{"formula": "K6BaBr8", "sg": "Fm-3m", "xc": "r2SCAN+rVV10", "G [GPa]": 7.5, "Young's modulus of elasticity [GPa]": 19.1, "Poisson ratio (ν)": 0.27, "theoretical density [g/cc]": 2.96, "incompressibility K [GPa]": 13.7, "A^U": 1.7}
{"formula": "Mg26ZnS27", "sg": "F-43m", "xc": "r2SCAN", "G [GPa]": 22, "Young's modulus of elasticity [GPa]": 58}
{"formula": "monoclinic Ni7Ir3", "sg": "C2/m", "xc": "r2SCAN", "G [GPa]": 108, "Young's modulus of elasticity [GPa]": 282, "Poisson ratio (ν)": 0.31, "theoretical density [g/cc]": 13.8, "incompressibility K [GPa]": 247, "A^U": 0.61}
{"formula": "Sc2Pd3Cu2", "sg": "C2/m", "xc": "r2SCAN", "G [GPa]": 44.9, "Young's modulus of elasticity [GPa]": 121, "Poisson ratio (ν)": 0.35, "theoretical density [g/cc]": 8.25, "incompressibility K [GPa]": 131, "A^U": 1.7}
{"formula": "monoclinic Ba2CaI6", "sg": "P2_1/c", "xc": "r2SCAN+rVV10", "G [GPa]": 9, "Young's modulus of elasticity [GPa]": 23}
{"formula": "tetragonal K2BaTe", "sg": "I4/mmm", "xc": "r2SCAN+rVV10", "G [GPa]": 6, "Young's modulus of elasticity [GPa]": 14}
{"formula": "tetragonal RuPdPt4", "sg": "P4/mmm", "xc": "r2SCAN", "G [GPa]": 93.6, "Young's modulus of elasticity [GPa]": 251, "Poisson ratio (ν)": 0.34, "theoretical density [g/cc]": 18.4, "incompressibility K [GPa]": 265, "A^U": 0.16}
{"formula": "orthorhombic ScMnPt2", "sg": "Pmmm", "xc": "r2SCAN", "G [GPa]": 52, "Young's modulus of elasticity [GPa]": 140}